{"formula": "Hf₂Ga on top of β-Ga₂O₃(2̄01)", "xc": "DFT (r2SCAN)", "areal energy density of the interface [J/m2]": -2.41}
{"formula": "Hf₃Ge₂ on top of ZnTe(110)", "xc": "DFT (r2SCAN)", "areal energy density of the interface [J/m2]": 0.92}
{"formula": "ZrB2 on InAlAs2(110)", "xc": "DFT (r2SCAN)", "areal energy density of the interface [J/m2]": 1.64}
{"formula": "TiC on top of AlN(101̄0)", "xc": "DFT (r2SCAN)", "areal energy density of the interface [J/m2]": 1.82}
{"formula": "YRh2 on α-Ga2O3(0001)", "xc": "DFT (r2SCAN)", "areal energy density of the interface [J/m2]": -2.45}
{"formula": "Ti on top of InAlP₂(110)", "xc": "DFT (r2SCAN)", "areal energy density of the interface [J/m2]": -1.36}
{"formula": "NbGe₂ on top of c-BN(110)", "xc": "DFT (r2SCAN)", "areal energy density of the interface [J/m2]": 3.68}
{"formula": "TaNi₂ on top of 3C-SiC(100)", "xc": "DFT (r2SCAN)", "areal energy density of the interface [J/m2]": 1.17}